Ag2HgSiSeS3 (Cm), (111) surface
functional: r²SCAN+rVV10
CBM depth below vacuum (semi-local functional): 5.01 eV
surface ionisation potential from a semi-local functional: 5.75 eV

Zn2TaN3 (Cmc21), (100) surface
functional: r2SCAN
CBM depth below vacuum (semi-local functional): 3.15 eV
surface ionisation potential from a semi-local functional: 5.82 eV